DFT results

| crystal | space group | measured | functional | result |
|---|---|---|---|---|
| silver yttrium telluride (AgYTe2) | R-3m, rhombohedral | AgYTe2 (trigonal, CuScS2 type, P3m1): density = 6.6 g/cm³ (X-ray) | r²SCAN | density ρ 6.39 g/cc; energy above the lowest-energy combination of other phases 65 meV per atom; E_coh per atom 3.91 eV/atom |
| Ca-Pd-Pt compound Ca2PdPt2 | Immm, orthorhombic | - | PBEsol | density ρ 9.37 g/cc; DOS at the Fermi level 0.38 per eV per atom |